Calculated properties

hexagonal ScHfPd<sub>4</sub>Ga<sub>2</sub> (P-6m2) was studied in r2SCAN, where its Hf NQCC (absolute value) equals 1060 MHz, its position of the highest-frequency peak in the hafnium NQR spectrum equals 227 MHz, its V<sub>zz</sub> at the Ga nucleus equals 10.8 ×10²¹ V/m², its Ga-site field-gradient asymmetry parameter equals 0.00, its Ga NQCC (absolute value) equals 44.8 MHz and its position of the highest-frequency peak in the gallium NQR spectrum equals 22.4 MHz. Within r2SCAN+rVV10, 1L-PdSe<sub>2</sub>/1L-WSSe is found to have an interlayer adhesion energy of 15.99 meV/Å², an interface spacing of 3.393 Å and an interfacial dipole of 0.066 eV. Within r2SCAN+rVV10, trigonal Pt<sub>2</sub>GaSe<sub>3</sub> (P-3m1) is found to have an interband ε<sub>2</sub> at 0.5 eV of 37, an interband ε<sub>2</sub> at 0.75 eV of 40, an interband ε<sub>2</sub> at 1 eV of 39, an interband ε<sub>2</sub> at 1.25 eV of 24, an interband ε<sub>2</sub> at 1.5 eV of 24 and an interband ε<sub>2</sub> at 2 eV of 20. Within r2SCAN, orthorhombic In<sub>5</sub>GaSn<sub>2</sub> (Pbam) is found to have a worst-axis ρ<sub>0λ</sub> of 11.8 ×10⁻¹⁶ Ω m². Within WC, monoclinic Ca<sub>5</sub>B<sub>3</sub>O<sub>9</sub>F (Cm) (P = 4 GPa) is found to have a calculated lowest direct bandgap of 4.443 eV. Within r2SCAN+rVV10, monoclinic C<sub>2</sub>H<sub>3</sub>CuN<sub>4</sub>S (P2<sub>1</sub>/c) is found to have a 46 component of the elastic stiffness tensor in Voigt notation of -1.9 GPa. Within r2SCAN's bands fitted to HSE06's (with spin-orbit coupling), marcasite-type RuAs2 (Pnnm) (temperature: 300, bands: hse06, carriers: electrons, doping: 19) is found to have a HSE06+SOC band gap of the bands used of 0.97 eV. Within r2SCAN, trigonal Hf<sub>3</sub>ZrN<sub>2</sub> (P-3m1) is found to have an electron population outside the atomic regions per formula unit of 0.40. orthorhombic Ba<sub>3</sub>Y<sub>2</sub>MoO<sub>9</sub> (Immm) was studied in r2SCAN, where its shortest Mo–O bond length equals 1.92 Å, its shortest Y–O bond length equals 2.10 Å and its shortest Ba–O bond length equals 2.86 Å. FrMnAtO6 (P312) was studied in r2SCAN+U, where its volume per atom equals 18 Å^3/atom. orthorhombic KCuTe (Cmcm) was studied in r2SCAN+D3(BJ)-ATM, where its lowest optical phonon frequency at Γ (imaginary shown as negative) equals 13.40 cm-1, its ⟨ε<sub>∞</sub>⟩ equals 3.990 and its directionally averaged long-wavelength refractive index equals 1.997. Within r2SCAN+D3(BJ), a two-dimensional (2D) nanosheet of monoclinic ScSb<sub>5</sub>Se<sub>6</sub>Te<sub>3</sub> (Cm) (1 ML) is found to have a cleavage energy E<sub>cl</sub> of 0.3 J/m². orthorhombic CaCuSn<sub>2</sub> (Cmcm) was studied in r2SCAN, where its average interband dielectric loss factor ε″ over the 800–2500 nm band equals 32. tetragonal ScTi<sub>4</sub>Ni<sub>5</sub> (P4/mmm) was studied in r2SCAN (remark: metallic, and in good metals electrons carry most of the heat), where its Pugh ratio (K/G) equals 3.12, its longitudinal wave speed c<sub>L</sub> equals 5.83 km/s, its sound velocity v<sub>T</sub> (shear mode) equals 2.76 km/s, its average sound velocity equals 3.11 km/s, its Debye characteristic temperature equals 385 K and its theoretical minimum κ<sub>L</sub> equals 1.1 W/m·K. Within r2SCAN with HSE06 band edges, the O self-interstitial (O<sub>i</sub>) in rhombohedral lanthanum gallate (R-3c) (remark: further charges may be stable) is found to have a zero-phonon line energy E<sub>ZPL</sub> for capture of a hole by the defect with charge -2 of 2.76 eV, a reorganization energy for hole capture by the q = -2 defect of 1.67 eV, an emission peak energy for radiative hole capture in charge state -2 of 1.09 eV and a PL band width W(300 K) for hole capture by the -2 state of 0.74 eV. a NiAl contact on AlGaN<sub>2</sub> (000-1) was studied in r2SCAN, where its interface energy equals 1.28 J/m². trigonal BaCaCdCl<sub>6</sub> (P-31c) was studied in r2SCAN+rVV10 shifted to the HSE06 gap, where its refractive index for 589 nm light polarised normal to the c axis equals 1.72 and its RI at 589 nm (along c) equals 1.71. SnGe2SiSe8 (P-4) was studied in WC, where its calculated electronic band gap equals 1.7 eV. monoclinic Mo<sub>2</sub>NiSb (C2/m) was studied in r2SCAN, where its magnetic moment per atom equals 0.0 μB/atom. Within r2SCAN+rVV10, non-crystalline Si<sub>0.58</sub>Nb<sub>0.3</sub>Zr<sub>0.07</sub>Ti<sub>0.05</sub>O<sub>2.15</sub> (remark: a learned potential made the glass; this method failed its lab check; its conductivities tend to be low) is found to have an Allen–Feldman thermal conductivity κ<sub>AF</sub> at 300 K of 0.757 W/m·K and a thermal diffusivity α at 300 K of 0.402 mm²/s. Within r2SCAN+rVV10, trigonal Cs<sub>2</sub>In<sub>6</sub>Ge<sub>3</sub>Te<sub>14</sub> (P-3m1) is found to have an In NQCC (absolute value) of 80.5 MHz and a position of the highest-frequency peak in the indium NQR spectrum of 13.4 MHz. Within LDA, CuZn7 (R-3m) is found to have a N(E) within ~0.4 eV of E<sub>F</sub> of 0.268 states/eV per atom. Within r2SCAN, the GaP–a-B<sub>0.6</sub>Ga<sub>0.4</sub>O<sub>1.5</sub> interface (remark: a learned potential made the glass; this method failed its lab check) is found to have an insulator mass density ρ of 2.919 g/cc and an ε<sub>∞</sub> of the gate dielectric of 2.429. Within HISS, MoVSe4 (P-6m2) (on the lattice of MoVS4) is found to have a highest spin moment of any atom of 1.309 Bohr magnetons. Within r2SCAN with spin–orbit coupling, n-type carriers in zincite (zinc oxide) is found to have a peak relaxation-time-normalized power factor at 300 K of 1.8 ×10¹⁰ W/(m K² s), a peak relaxation-time-normalized power factor at 600 K of 4.9 ×10¹⁰ W/(m K² s) and a peak relaxation-time-normalized power factor at 900 K of 8.9 ×10¹⁰ W/(m K² s). Within r2SCAN, trigonal Ti<sub>10</sub>BBi<sub>6</sub> (P-31m) is found to have a volume per atom of 19 Å^3/atom. Within r2SCAN+rVV10, monoclinic BaPt<sub>2</sub>Sb<sub>2</sub> (C2/m) is found to have an unscreened free-electron (Drude) plasma energy of 3.80 eV, a minimum principal-axis bare plasma energy ħω_p,min of 3.08 eV, a position of the lowest plasmon resonance of 11.96 eV, a total solar absorptance of an opaque surface of 51 %, a visible light transmittance of a 10 nm film of 36 % and a spectral width of the hyperbolic regime of 0.00 eV. Within r2SCAN+U+rVV10, RbBaFe2Br8 (P-1) is found to have a volume per atom of 33 Å^3/atom. Within HSE06, a defect pair of a substitutional Ta impurity at the Hf site and a substitutional Ca impurity at the Hf site (TaHf–CaHf) in monoclinic hafnium oxide (P2<sub>1</sub>/c) (remark: the host may rearrange around Ca_Hf–Ta_Hf(+1); the host may rearrange around Ca_Hf(0)) is found to have a binding energy of the complex (> 0 is attractive) for (Ca<sub>Hf</sub>-Ta<sub>Hf</sub>)<sup>+</sup> formed from Ca<sub>Hf</sub><sup>0</sup> + Ta<sub>Hf</sub><sup>+</sup> of 0.12 eV. orthorhombic Hf<sub>6</sub>Rh<sub>5</sub>Pd (Immm) was studied in r2SCAN, where its Hf 5d partial density of states at the Fermi level per eV per Hf atom equals 0.67, its Rh 4d partial density of states at the Fermi level per eV per Rh atom equals 0.48 and its Pd 4d partial density of states at the Fermi level per eV per Pd atom equals 0.17. monoclinic NiBSe<sub>3</sub> (C2/m) was studied in HSE06, where its calculated E<sub>g</sub> (1L) equals 0.57 eV. Within r2SCAN+rVV10, tetragonal ZrO<sub>2</sub> (100) on an orthorhombic ZnGeN<sub>2</sub> (010) substrate is found to have a separation work of 1.55 J/m², a shortest distance across the interface of 1.74 Å and an interfacial dipole of -1.75 eV.